Computed values

Zr2VCr [R-3m] (on the lattice of Zr2VMo) was studied in HSE06 hybrid DFT, where its net magnetization equals 0.49 μ_B/atom.
Within r2SCAN+rVV10, AgTi<sub>2</sub>Te<sub>4</sub> [P-1] is found to have a net magnetization of 0.00 μ_B/atom.
Within r2SCAN meta-GGA, Zr<sub>2</sub>IrGa<sub>3</sub> [P6<sub>3</sub>/mmc] is found to have a net magnetization of 0.24 μ_B/atom.
Al<sub>2</sub>ZrO<sub>5</sub> [Pmmn] was studied in r2SCAN meta-GGA, where its net magnetization equals 0.00 μ_B/atom.
CdZn<sub>2</sub>I<sub>6</sub> [Fdd2] was studied in r2SCAN+rVV10, where its net magnetization equals 0.00 μ_B/atom.
the (11-20) TiBiSe<sub>2</sub> surface [P-6m2] (5.2 Å thin film) was studied in r2SCAN meta-GGA, where its net magnetization equals 0.06 μ_B/atom.
Within HSE06 hybrid DFT, L12 CrPd<sub>3</sub> (ε<sub>biax</sub> = +1.6% in the (001) plane, all other strains zero) is found to have a net magnetization of 0.16 μ_B/atom.
ZrW<sub>2</sub>O<sub>7</sub> [P2<sub>1</sub>/c] was studied in r2SCAN+rVV10, where its net magnetization equals 0.00 μ_B/atom.
In<sub>2</sub>PaBr<sub>6</sub> [P2<sub>1</sub>/c] was studied in r2SCAN+rVV10, where its net magnetization equals 0.11 μ_B/atom.
KNa<sub>3</sub>Mg<sub>4</sub>F<sub>12</sub> [Pm] was studied in r2SCAN meta-GGA, where its net magnetization equals 0.00 μ_B/atom.
Within r2SCAN+rVV10, La<sub>5</sub>CoBi<sub>2</sub> [Pbam] is found to have a net magnetization of 0.00 μ_B/atom.
Within r2SCAN meta-GGA, BaGa<sub>2</sub>MoS<sub>6</sub> [P-1] is found to have a net magnetization of 0.00 μ_B/atom.
Nb<sub>3</sub>Pb<sub>4</sub>BiTe<sub>2</sub> [P4/mmm] was studied in r2SCAN+rVV10, where its net magnetization equals 0.00 μ_B/atom.
MgZn2S3 [Cmc21] was studied in HSE06 hybrid DFT, where its net magnetization equals 0.00 μ_B/atom.
TaNiRh [I4mm] was studied in r2SCAN meta-GGA, where its net magnetization equals 0.00 μ_B/atom.
CoPt<sub>7</sub> [Fm-3m] was studied in r2SCAN+SOC (remark: doubtful: the run may have ended in a false, metastable or unconverged electronic or spin state), where its net magnetization equals 0.53 μ_B/atom.
EuAuP [I-4m2] was studied in AM05+U+SOC, where its net magnetization equals 2.33 μ_B/atom.
Within r2SCAN meta-GGA, NbCrPt<sub>5</sub> [I4/mmm] (remark: the magnetic order is undecided) is found to have a net magnetization of 0.24 μ_B/atom.
Within r2SCAN meta-GGA, InAlO<sub>3</sub> [P6<sub>3</sub>/mmc] is found to have a net magnetization of 0.00 μ_B/atom.
RuP<sub>3</sub> [Im-3] was studied in r2SCANh, where its net magnetization equals 0.00 μ_B/atom.
MnFe<sub>3</sub> [Pm-3m] was studied in DFT-LDA, where its net magnetization equals 1.78 μ_B/atom.
Within r2SCAN+rVV10, Gd4Po3S4 [C2/m] is found to have a net magnetization of 0.00 μ_B/atom.
Within HSE06+D3, C<sub>14</sub>H<sub>20</sub>CuF<sub>12</sub>N<sub>2</sub>O<sub>2</sub> [P2/c] is found to have a net magnetization of 0.02 μ_B/atom.
Tl3Cu2Br2Cl5 [I4/mmm] was studied in r2SCAN+rVV10, where its net magnetization equals 0.00 μ_B/atom.
Within r2SCAN+rVV10, PuS<sub>2</sub>I<sub>2</sub> [C2/m] is found to have a net magnetization of 0.00 μ_B/atom.
Within rev-vdW-DF2, NbMoS<sub>4</sub> [Pm] is found to have a net magnetization of 0.00 μ_B/atom.
Within r2SCAN meta-GGA, TaFe2B4 [Immm] is found to have a net magnetization of 0.00 μ_B/atom.
Fe<sub>2</sub>Ni<sub>2</sub>Cu [C2/m] was studied in r2SCAN meta-GGA, where its net magnetization equals 1.43 μ_B/atom.
Sr<sub>2</sub>Ag<sub>2</sub>NiO<sub>2</sub>Se<sub>2</sub> [I4/mmm] was studied in HSE06 hybrid DFT, where its net magnetization equals 0.00 μ_B/atom.
SrCaAgF5 [R-3m] was studied in r2SCAN meta-GGA, where its net magnetization equals 0.00 μ_B/atom.
GaCr3O6 [I41/amd] was studied in HSE06 hybrid DFT, where its net magnetization equals 0.00 μ_B/atom.
Within r2SCAN+rVV10, La<sub>3</sub>SiSb [Cmmm] is found to have a net magnetization of 0.00 μ_B/atom.